Simulation summary

According to r2SCAN, MoRh4 in I4/m has a unit cell volume (10 atoms) of 140.2 Å³. At the r2SCAN level, MoGaGe in Fdd2, #43 shows a unit cell volume (Z = 8) of 361.2 Å³ and a volume per atom of 15.05 Å³. At the r2SCAN level, Sr₂Cu₄GaSn₃ in P4̄m2, #115 shows a unit cell volume (10 atoms) of 212.2 Å³. At the MACE-MPA-0 (machine-learned potential) level, InGa₃P₂Sb₂ in Pm, #6 shows a unit cell volume of 212.5 Å³ and a number of atoms in the cell of 8. According to LAK, CaGeO₂S in P4mm, #99 has a unit cell volume of 75.15 Å³ and a number of atoms in the cell of 5. At the PET-OMAD-S+D3(BJ) (machine-learned potential) level, ZnSe in P6222 shows a unit cell volume of 116.5 Å³ and a number of atoms in the cell of 6. According to r2SCAN, Au₂InAlS₂Se₂ in P1, #1 has a unit cell volume of 197.2 Å³, a number of formula units Z of 1 and a volume per atom of 24.65 Å³. According to r2SCAN, CsCuGeF6 in C2 has a unit cell volume of 332.8 Å³ and a number of atoms in the cell of 18. At the r2SCAN level, MgV₃₆Rh₁₇C₁₈ in P6̄m2, #187 shows a unit cell volume of 822.2 Å³ and a number of atoms in the cell of 72. According to r2SCAN, KBaLaVO₅ in P4/n, #85 has a unit cell volume of 280.8 Å³ and a number of atoms in the cell of 18. At the r2SCAN level, GdTmCu₂O₄ in P3̄m1, #164 shows a unit cell volume of 122.2 Å³, a number of atoms in the cell of 8 and a volume per atom of 15.27 Å³. According to PBEsol, stannite Cu₂ZnGeS₄ has a unit cell volume (Z = 2) of 290.8 Å³. According to PBEsol, Mg₂ZnCdTe₄ in I4̄, #82 has a unit cell volume of 514.1 Å³ and a number of formula units Z of 2. At the PBEsol level, wurtzite CdSe in P6₃mc, #186 shows a unit cell volume (4 atoms) of 112.5 Å³. According to r2SCAN, HfB12 in Fm-3m has a unit cell volume of 400.9 Å³, a number of formula units Z of 4 and a volume per atom of 7.710 Å³. According to MACE-MPA-0 (machine-learned potential), Hf₂TiNi₄Ge₄ in Immm, #71 has a unit cell volume of 323.0 Å³ and a number of atoms in the cell of 22.